Calculated properties

Cs2RbPd3In5 (space group P-3m1)
functional: r2SCAN+rVV10
unit cell volume (33 atoms): 1255 Å³

Cs4H4SeS3 (space group Cm)
functional: PBEsol
unit cell volume: 726.1 Å³
number of formula units Z: 2
volume per atom: 30.26 Å³

HfNbO4 (space group Pc)
functional: SevenNet-l3i5 (machine-learned potential)
unit cell volume: 138.9 Å³
number of atoms in the cell: 12
volume per atom: 11.58 Å³

TiMo2RuN4 (space group P-3m1)
functional: r2SCAN+SOC
unit cell volume: 78.90 Å³
number of atoms in the cell: 8

orthorhombic PdSi
functional: LDA
unit cell volume: 114.4 Å³
number of formula units Z: 4
volume per atom: 14.30 Å³

In2Ga2NSb3 (space group P3m1)
functional: PBEsol
unit cell volume: 211.0 Å³
number of atoms in the cell: 8
volume per atom: 26.38 Å³

Hg2Zn2STe3 (space group R3m)
functional: PBEsol
unit cell volume (hexagonal axes, 24 atoms): 692.3 Å³

BiIn4Se3 (space group I4/mmm)
functional: r2SCAN+rVV10
unit cell volume (Z = 2): 417.9 Å³